Computed values

Q: What does PBEsol give for trigonal HfNb₂N₃ [P3̄m1]?
A: The unit cell volume (Z = 1) is 64.61 Å³.

Task: estimate the r2SCAN result for Mn4IrPd3 [P4mm].
Answer: unit cell volume (8 atoms) 116.2 Å³ and volume per atom 14.52 Å³

Q: What does PBEsol give for monoclinic In₄Al₂NSbAs₄ [Pm]?
A: The volume of the conventional unit cell (Z = 1) is 297.1 Å³ and the volume per atom is 24.76 Å³.

Task: estimate the PBEsol result for NaB3O5 [P21/c].
Answer: cell volume (Z = 12) 1212 Å³ and volume per atom 11.22 Å³

Task: estimate the r²SCAN+U result for orthorhombic MnVBO₄ [Pnma].
Answer: conventional cell volume (Z = 4) 276.9 Å³

Task: estimate the SevenNet-l3i5 (machine-learned potential) result for monoclinic CdZn₃O₄ [C2/m].
Answer: unit cell volume 177.5 Å³ and number of atoms in the cell 16

Task: estimate the PBEsol result for epsilon-Cu3Sn [Pmmn].
Answer: unit cell volume 110.8 Å³ and number of formula units Z 2

Q: What does r2SCAN give for SrMg2Au2 [I4/mmm]?
A: The volume of the conventional unit cell is 236.5 Å³ and the number of formula units Z is 2.

Q: What does r2SCAN give for rhombohedral K₁₃Mg(PO₄)Te₆ [R3̄m]?
A: The unit cell volume (hexagonal axes, 150 atoms) is 5514 Å³ and the volume per atom is 36.76 Å³.

Task: estimate the PET-OMat-S (machine-learned potential) result for tellurium-I.
Answer: unit cell volume (3 atoms) 105.5 Å³

Q: What does r²SCAN+rVV10 give for InSnCrF6 [P3] (remark: doubtful)?
A: The unit cell volume is 139.1 Å³ and the number of atoms in the cell is 9.

Task: estimate the r2SCAN result for Rb2ZnF6 [Fm-3m].
Answer: cell volume (Z = 4) 597.5 Å³ and volume per atom 16.60 Å³